{"compound": "rhombohedral intermetallic ScZr3Ni8", "space_group": "R3m", "method": "DFT-r2SCAN", "volume [Å³ per atom]": 13.7}
{"compound": "NiAs-type niobium(II) sulfide", "method": "DFT-r2SCAN", "bulk elastic modulus [GPa]": 187}
{"compound": "FeHfSbO6", "space_group": "P42nm", "method": "r2SCAN+U", "per-axis rms displacement of Fe atoms from equilibrium at 298 K [Å]": 0.064, "per-axis rms displacement of Hf atoms from equilibrium at 298 K [Å]": 0.060, "per-axis rms displacement of Sb atoms from equilibrium at 298 K [Å]": 0.052, "per-axis rms displacement of O atoms from equilibrium at 298 K [Å]": 0.073}
{"compound": "Nb2Pt9Zn", "space_group": "P4/mmm", "method": "DFT-r2SCAN", "absorption cross section per unit volume of a small sphere in water from 400 to 700 nm [μm²/μm³]": 7.0, "absorption cross section per unit volume of a small sphere in water from 700 to 1350 nm [μm²/μm³]": 2.6}
{"compound": "orthorhombic Na3BeAlSi2O8", "space_group": "P21212", "system": "(011)-oriented surface, terminated by 2 O, with Be beneath, from the bulk band edges", "method": "DFT-HSE06", "E_vac − E_VBM [eV]": 7.76}
{"compound": "tetragonal strontium niobium oxide SrNb7O9", "space_group": "P4/mmm", "method": "DFT-r2SCAN", "line resistivity at 8 nm linewidth and 300 K (square cross-section, r2SCAN with any spin-orbit coupling correction) [micro-ohm cm]": 52.1, "Drude relaxation time at 300 K (r2SCAN, with any spin-orbit correction) [fs]": 13.1, "phonon-limited resistivity at 77 K from the Ziman formula (r2SCAN, including any spin-orbit correction) [micro-ohm cm]": 4.20, "Drude plasma frequency calculated with r2SCAN [eV]": 2.99, "temperature coefficient of the phonon-limited resistivity at 300 K (r2SCAN, with any spin-orbit correction) [% per K]": 0.407, "ratio of worst-direction to best-direction resistivity in r2SCAN, after any SOC correction": 3.58}
{"compound": "Ruddlesden-Popper distrontium stannate", "space_group": "I4/mmm", "system": "vacant O site (Va(O)), Wyckoff 4e, x = 0, y = 0, z = 0.16", "method": "DFT-HSE06", "remark": "further charges may be stable", "trap level Et − Ev (+2/0) [eV]": 2.88, "trap depth Ec − Et (+2/0) [eV]": 1.62}
{"compound": "triclinic yttrium manganese tungsten oxide YMnW2O8", "space_group": "P1", "method": "r2SCAN+U", "yttrium 4d occupation number per atom": 1.1, "barycentre of the filled part of the Y 4d band referenced to the valence band edge Ev [eV]": -5.07, "manganese 3d occupation number per atom": 5.2, "barycentre of the filled part of the Mn 3d band referenced to the valence band edge Ev [eV]": -3.31, "tungsten 5d occupation number per atom": 3.1, "barycentre of the filled part of the W 5d band referenced to the valence band edge Ev [eV]": -5.71}
{"compound": "orthorhombic Bi2NiSbO8", "space_group": "Cmmm", "method": "r2SCAN+U", "absolute local spin moment on Ni including SOC [Bohr magnetons]": 1.68}
{"compound": "AgBi7O8Cl8", "space_group": "P4mm", "method": "HSE06+D3", "theoretical electronic band gap Eg with SOC included [eV]": 1.87, "density [g/cm^3]": 7.66, "decomposition energy (negative if stable) [meV per atom]": 92}
{"compound": "monoclinic potassium silver zinc bromide KAgZnBr4", "space_group": "P21/m", "method": "r2SCAN+rVV10", "Vzz(K) [×10²¹ V/m²]": -0.87, "asymmetry parameter η of the K EFG tensor": 0.02, "K quadrupolar coupling magnitude [MHz]": 1.27, "K NQR frequency ν_NQR (highest line) [MHz]": 0.635, "Vzz(Ag) [×10²¹ V/m²]": -5.86, "asymmetry parameter η of the Ag EFG tensor": 0.70}
{"compound": "trigonal barium nickel platinum sulfide Ba2NiPtS6", "space_group": "P3m1", "method": "DFT-HSE06", "remark": "doubtful", "theoretical bandgap [eV]": 0.75}